Computed values

* yttrium(III) sulfide (Y<sub>2</sub>S<sub>3</sub>) in Pnma, No. 62, Mg<sub>Y</sub>, crystallographic site 4c, frac. coords. [0.01, 0.25, 0.19]: HSE06 transition level above valence band (+1/-1) 0.50 eV, transition level below conduction band (+1/-1) 0.96 eV
* RbPuF<sub>6</sub> in R-3, No. 148: r2SCAN electron density of states mass 37 m_e, effective density of conduction states at 300 K 5.6e+21 per cm³, distance to the next conduction band of its spin 0.63 eV, distance to the conduction bottom of the other spin 0.33 eV, hole density of states mass 33 m_e, effective density of valence states at 300 K 4.8e+21 per cm³
* InGa<sub>6</sub>P<sub>5</sub>As<sub>2</sub> in R3m, No. 160, uniaxially strained by -1.5% along [11-20]: PET-OMat-S (machine-learned potential) lowest optical phonon at the zone centre (negative if imaginary) 32.55 cm⁻¹
* platinum monoboride (PtB) in P-1, No. 2: r2SCAN theoretical band gap 0.00 eV